strontium disilicide (space group P3̄m1, trigonal) (spin-orbit: if heavy) was studied in r²SCAN with the coupling to phonons, where its Sommerfeld coefficient γ in r2SCAN, with any correction for spin-orbit coupling equals 1.47 mJ/(mol K²).